The (331) face of cubic K2MnF6 (outermost layer a half layer of F, subsurface a half layer of KF, a half layer of Mn, a half layer of KF, 2 F, a half layer of F and KF, from the bulk band edges) was studied in r2SCAN+U, where its CBM depth below vacuum equals 4.77 eV. The (010) face of monoclinic rubidium potassium selenide RbKSe5 (space group Cm, no. 8) (film thickness 21.0 Å) was studied in HSE06 hybrid DFT (remark: doubtful: the cells may differ in a second way, such as a distortion that only some of them made, so their differences needn't come from the stated change), where its CBM depth below vacuum equals 3.06 eV. Within HSE06 hybrid DFT, the (110) face of monoclinic Ag4SbSe4 (space group C2/m, no. 12) (film thickness 7.4 Å) is found to have a CBM depth below vacuum of 5.72 eV. Within r2SCAN+rVV10, the (100) face of cubic lead tin telluride Pb3SnTe4 (space group Pm-3m, no. 221) (outermost layer Pb2Te2, subsurface PbSnTe2, from the bulk band edges) is found to have a CBM depth below vacuum of 3.57 eV. The (100) face of kröhnkite (Na2Cu(SO4)2·2H2O) (outermost layer a half layer of CuO2, subsurface H, from the bulk band edges) was studied in r2SCAN meta-GGA, where its CBM depth below vacuum equals 5.10 eV. The (101) face of orthorhombic calcium arsenide Ca3As4 (space group Fdd2, no. 43) (outermost layer As, subsurface As and 2 Ca, from the bulk band edges) was studied in HSE06 hybrid DFT, where its CBM depth below vacuum equals 3.13 eV. The (010) surface of Li2Ba2ZrS5 (space group C2/m) (8.0 Å film) was studied in optB88-vdW, where its CBM depth below vacuum equals 2.98 eV. The (110) face of cubic rubidium potassium cobalt hydride Rb2KCoH6 (space group Fm-3m, no. 225) (film thickness 11.7 Å) was studied in DFT-LDA, where its CBM depth below vacuum equals 1.99 eV. The (001) face of double perovskite NaLa2IrO6 (outermost layer 1.5 O (out of 2 O), subsurface NaIr, from the bulk band edges) was studied in HSE06 hybrid DFT, where its CBM depth below vacuum equals 3.73 eV. The (011) face of orthorhombic barium indium selenide BaIn2Se4 (space group Fddd, no. 70) (outermost layer Se, subsurface 3 Se, from the bulk band edges) was studied in r2SCAN+rVV10, where its CBM depth below vacuum equals 3.92 eV. The (001) surface of SbOF3 (space group P-1) (ending in F over F, from the bulk band edges) was studied in r2SCAN+rVV10, where its CBM depth below vacuum equals 6.55 eV. Within r2SCAN meta-GGA, the (110) face of tetragonal strontium calcium oxide Sr4CaO5 (space group I4/m, no. 87) (outermost layer SrO, subsurface SrO and CaO, from the bulk band edges) is found to have a CBM depth below vacuum of -0.13 eV. Within HSE06 hybrid DFT, the (001) surface of BaHfTe3 (space group Pnma) (ending in Te over Ba, from the bulk band edges) is found to have a CBM depth below vacuum of 3.92 eV. The (100) face of monoclinic Bi10O12(SeO4)3 (space group C2, no. 5) (outermost layer O, subsurface Bi, from the bulk band edges) was studied in HSE06 hybrid DFT, where its CBM depth below vacuum equals 3.33 eV. Within r2SCAN+D3(BJ), the (010) surface of Ca5ZnO6 (space group C2/m) (14.9 Å film) is found to have a CBM depth below vacuum of 1.07 eV. Within r2SCAN meta-GGA, the (001) face of monoclinic Cu10Hg3Zn2Sn5S20 (space group C2, no. 5) (outermost layer a half layer of Hg, subsurface S, Cu, S, Sn, S, Cu, S, Hg, S, Cu, S, Sn and S, from the bulk band edges) is found to have a CBM depth below vacuum of 4.86 eV.